First-principles data

* Sr₂VO₇P in Cm: r2SCAN meta-GGA (remark: signs depend on the cell's orientation) piezoelectric stress coefficient e31 0.00 C m⁻², piezoelectric stress coefficient e32 -0.17 C m⁻², piezoelectric stress coefficient e33 -0.07 C m⁻², piezoelectric stress coefficient e35 -0.05 C m⁻²
* CuCdAlS3 in Cm: r2SCAN meta-GGA (remark: signs depend on the cell's orientation) piezoelectric stress coefficient e31 -0.02 C m⁻², piezoelectric stress coefficient e32 0.18 C m⁻², piezoelectric stress coefficient e33 -0.05 C m⁻², piezoelectric stress coefficient e35 -0.13 C m⁻²
* zinc-blende BeO: r2SCAN meta-GGA (remark: signs depend on the cell's orientation) piezoelectric stress coefficient e14 -0.05 C m⁻²
* MnMg₃Se₄ in Pmn2₁: r2SCAN+rVV10 and HSE06 (remark: signs depend on the cell's orientation) piezoelectric stress coefficient e15 0.15 C m⁻², piezoelectric stress coefficient e24 0.15 C m⁻², piezoelectric stress coefficient e31 0.20 C m⁻², piezoelectric stress coefficient e32 0.20 C m⁻², piezoelectric stress coefficient e33 -0.44 C m⁻²
* Zr₂FeS₄ in Cm: r2SCAN and PBEsol+U (remark: signs depend on the cell's orientation) piezoelectric stress coefficient e11 0.28 C m⁻², piezoelectric stress coefficient e12 -0.03 C m⁻², piezoelectric stress coefficient e13 -0.21 C m⁻², piezoelectric stress coefficient e15 0.19 C m⁻², piezoelectric stress coefficient e24 0.13 C m⁻², piezoelectric stress coefficient e26 -0.07 C m⁻²
* V₃CuO₈ in Cm: PBEsol+U (remark: signs depend on the cell's orientation) piezoelectric stress coefficient e11 -1.26 C m⁻², piezoelectric stress coefficient e12 -0.03 C m⁻², piezoelectric stress coefficient e13 -0.24 C m⁻², piezoelectric stress coefficient e15 0.02 C m⁻², piezoelectric stress coefficient e24 0.29 C m⁻², piezoelectric stress coefficient e26 -0.55 C m⁻²
* Ba3MgMo2O9 in C2: r2SCAN+U and HSE06 (remark: signs depend on the cell's orientation) piezoelectric stress coefficient e34 -0.25 C m⁻², piezoelectric stress coefficient e36 0.25 C m⁻²
* ZnGeAsP in I2₁2₁2₁: r2SCAN meta-GGA (remark: signs depend on the cell's orientation) piezoelectric stress coefficient e14 -0.07 C m⁻², piezoelectric stress coefficient e25 -0.08 C m⁻², piezoelectric stress coefficient e36 -0.13 C m⁻²
* Li2ZnGeS4 in Pc: r2SCAN meta-GGA (remark: signs depend on the cell's orientation) piezoelectric stress coefficient e31 -0.02 C m⁻², piezoelectric stress coefficient e32 0.03 C m⁻², piezoelectric stress coefficient e33 0.01 C m⁻², piezoelectric stress coefficient e35 0.09 C m⁻²
* VCa₂O₄ in I4̄2d: r2SCAN+U and HSE06 (remark: signs depend on the cell's orientation) piezoelectric stress coefficient e14 -0.05 C m⁻², piezoelectric stress coefficient e36 0.42 C m⁻²
* SnZrMg₂O₆ in R3: r2SCAN meta-GGA (remark: signs depend on the cell's orientation) piezoelectric stress coefficient e11 -0.04 C m⁻², piezoelectric stress coefficient e14 -0.02 C m⁻², piezoelectric stress coefficient e15 0.32 C m⁻², piezoelectric stress coefficient e22 0.28 C m⁻², piezoelectric stress coefficient e31 -0.51 C m⁻², piezoelectric stress coefficient e33 -0.60 C m⁻²
* CdCu₂SiTeS₃ in Cm: r2SCAN meta-GGA (remark: signs depend on the cell's orientation) piezoelectric stress coefficient e11 -0.04 C m⁻², piezoelectric stress coefficient e12 -0.06 C m⁻², piezoelectric stress coefficient e13 -0.12 C m⁻², piezoelectric stress coefficient e15 0.26 C m⁻², piezoelectric stress coefficient e24 -0.23 C m⁻², piezoelectric stress coefficient e26 -0.04 C m⁻²